Computed values

Calculations on trigonal RbFeS<sub>2</sub>O<sub>8</sub> (P-3) with r²SCAN+U and HSE06 yield a highest LO frequency of the IR-active modes of 1275 cm^-1.